At the HSE06 level, NaCsSe [P42/mmc, no. 131] shows a lowest q = 0 optical phonon frequency ν_opt (minus sign if imaginary) of -74.58 cm-1. According to r²SCAN, SnAg5 [C2, no. 5] (-1% biaxial strain in the (100) plane) has a lowest q = 0 optical phonon frequency ν_opt (minus sign if imaginary) of 63.10 cm-1. At the r²SCAN+D3(BJ) level, Sn2GeSSe5 [P3m1, no. 156] shows a lowest q = 0 optical phonon frequency ν_opt (minus sign if imaginary) of 18.37 cm-1. According to PBEsol, TaNa2RbSe4 [I-42m, no. 121] has a lowest q = 0 optical phonon frequency ν_opt (minus sign if imaginary) of 40.50 cm-1, an average high-frequency dielectric constant of 4.431, a mean long-wavelength refractive index of 2.105 and an optical anisotropy Δn (ne − no) of 0.019. At the PET-OMat-S (machine-learned potential) level, Tl3Ce3Se2STe3 [Cm, no. 8] shows a lowest q = 0 optical phonon frequency ν_opt (minus sign if imaginary) of 31.30 cm-1. At the r²SCAN level, AuCaF5 [P-1, no. 2] (-1% biaxial strain in the (001) plane) shows a lowest q = 0 optical phonon frequency ν_opt (minus sign if imaginary) of 43.95 cm-1, an average high-frequency dielectric constant of 2.283 and a mean long-wavelength refractive index of 1.511. According to HSE06, InGa3PAs3 [Pmm2] has a lowest q = 0 optical phonon frequency ν_opt (minus sign if imaginary) of 57.35 cm-1. According to vdW-DF2, antimony sulfobromide [C2/m, no. 12] (at 4 GPa) has a lowest q = 0 optical phonon frequency ν_opt (minus sign if imaginary) of 50.75 cm-1. At the SevenNet-l3i5+D3(BJ) (machine-learned potential) level, GdSeF [P4/nmm] (on the lattice of GdSF) shows a lowest q = 0 optical phonon frequency ν_opt (minus sign if imaginary) of 84.85 cm-1. At the BEEF-vdW level, ordered In0.75Ga0.25As [P-4m2, no. 115] (+1.5% biaxial strain in the (110) plane, other dimensions held) shows a lowest q = 0 optical phonon frequency ν_opt (minus sign if imaginary) of 42.63 cm-1. At the CAM-B3LYP level, BaKP [F-43m, no. 216] shows a lowest q = 0 optical phonon frequency ν_opt (minus sign if imaginary) of 118.0 cm-1. At the r²SCAN level, ordered Ga0.25Al0.75N [P-43m, no. 215] (-0.75% biaxial strain in the (001) plane) shows a lowest q = 0 optical phonon frequency ν_opt (minus sign if imaginary) of 244.6 cm-1, a lattice thermal conductivity (κxx + κyy + κzz)/3 at 300 K of 133.9 W/(m·K), a lattice thermal conductivity perpendicular to the c axis at 300 K of 132.0 W/(m·K), a lattice thermal conductivity parallel to c (300 K) of 137.7 W/(m·K) and an average lattice thermal conductivity of the isotopically pure crystal at 300 K of 141.0 W/(m·K). At the Stillinger-Weber (force field) level, Cd6S2Te3Se [P1, no. 1] shows a lowest q = 0 optical phonon frequency ν_opt (minus sign if imaginary) of 64.32 cm-1. According to PBEsol, Mn2OsSi [Pmmm] (on the lattice of Mn2FeSi) has a lowest q = 0 optical phonon frequency ν_opt (minus sign if imaginary) of 121.0 cm-1. According to r²SCAN, Zn2Zr7HfMg2 [I4mm, no. 107] (+3% uniaxial strain along [001]) has a lowest q = 0 optical phonon frequency ν_opt (minus sign if imaginary) of 73.41 cm-1. According to r²SCAN, Ag3Pt2 [R-3m, no. 166] has a lowest q = 0 optical phonon frequency ν_opt (minus sign if imaginary) of 34.02 cm-1. At the PET-OMAD-S (machine-learned potential) level, Al3In2CuSc3 [P-62m, no. 189] shows a lowest q = 0 optical phonon frequency ν_opt (minus sign if imaginary) of 111.8 cm-1. At the PBEsol level, Ag2CdPt [P-6m2, no. 187] shows a lowest q = 0 optical phonon frequency ν_opt (minus sign if imaginary) of 43.86 cm-1, a phonon resistivity ρph parallel to c at T = 300 K of 8.177 micro-ohm cm and an electron MFP at 300 K of 20.68 nm. At the PBEsol level, AlNiRuMn [F-43m, no. 216] (+2.25% uniaxial strain along [001], other dimensions held) shows a lowest q = 0 optical phonon frequency ν_opt (minus sign if imaginary) of 189.7 cm-1. At the PBEsol level, PbMg2SiSb4 [I-4, no. 82] shows a lowest q = 0 optical phonon frequency ν_opt (minus sign if imaginary) of 32.60 cm-1. According to PBEsol, AgZr4Mg [P4/mmm, no. 123] has a lowest q = 0 optical phonon frequency ν_opt (minus sign if imaginary) of 61.89 cm-1, a phonon-induced electrical resistivity parallel to the basal plane at 300 K of 46.17 micro-ohm cm, a phonon resistivity ρph parallel to c at T = 300 K of 49.51 micro-ohm cm and an electron MFP at 300 K of 3.649 nm. According to HSE06, Pb2ZnZr [P4/mmm, no. 123] (at 1.5 GPa) has a lowest q = 0 optical phonon frequency ν_opt (minus sign if imaginary) of 60.13 cm-1. At the PET-OMat-S+D3(BJ) (machine-learned potential) level, B4 magnesium selenide (+0.75% uniaxial strain along [1-100]) shows a lowest q = 0 optical phonon frequency ν_opt (minus sign if imaginary) of 51.72 cm-1. According to r²SCAN, dimolybdenum nitride [P63/mmc, no. 194] has a lowest q = 0 optical phonon frequency ν_opt (minus sign if imaginary) of -25.98 cm-1.